Calculated properties

At the DFT (r2SCAN) level, Nb4O5 (Cmmm) shows a density of 6.76 g/cm³, an energy above competing phases of 32 meV/atom, a cohesive energy of 6.81 eV/atom and a states at Fermi level of 0.24 per eV per atom. At the HSE06+D3(BJ) level, TiNbSe (P4/nmm, No. 129) shows a volume of 16.8 Å³/atom. At the r2SCAN+rVV10 level, barium oxide (100) on cubic lead titanate (100) shows a work of separation of 2.94 J/m², a shortest distance across of 1.96 Å and an interface dipole of -2.58 eV. According to MACE-MPA-0 (machine-learned potential), BeSn2ZnTe4 (C2/m, No. 12) (-1% biaxial strain parallel to (001)) has a volume of 26.2 Å³/atom.